CsCrO2 (space group I-42d, No. 122) was studied in r2SCAN+U, where its unit cell volume (16 atoms) equals 290.6 Å³.